Calculated properties

Cd$_2$ZnO$_3$ (Imm2, orthorhombic), Cl on the O site (ClO), crystallographic site 2b, atomic coordinates (0, 0.5, 0.72)
functional: r2SCAN with HSE06 band edges
remark: further charges may be stable; Its formation energy is below zero at every Fermi level, so either the crystal takes up this defect in bulk, or a competing phase that would limit it isn't listed
transition level ε(+/0) measured from the VBM: 1.25 eV
transition level ε(+/0) measured down from the CBM: 0.01 eV

Zr$_3$PtAl$_3$ (Cmcm, orthorhombic)
functional: r2SCAN
energy width ΔE of the hyperbolic window: 0.00 eV
avg. Im ε$_{inter}$ for λ from 800 to 2500 nm: 33

D03 Cu$_3$Al
functional: r2SCAN with the coupling to phonons
γ (r2SCAN): 3.12 mJ/(mol K²)

NiPb/SiO$_2$
functional: r2SCAN with HSE06 band edges
remark: a learned potential made the glass; doubtful
Schottky barrier height for holes: 5.249 eV